Simulation summary

When the Ru3Nb2Ti(11-20) surface [P-3m1, No. 164] (6.6 Å thick film) is calculated with HSE06, the theoretical bandgap energy is 0.00 eV.
We ran r2SCAN+rVV10 on I-42d MgSiAs2(110) on I-42d MgGeAs2(110) (remark: not checked against measurements) and found that its valence band offset ΔE_v (positive if lower in MgGeAs2) is -0.20 eV and its conduction band offset ΔE_c (positive if lower in MgGeAs2) is 0.03 eV.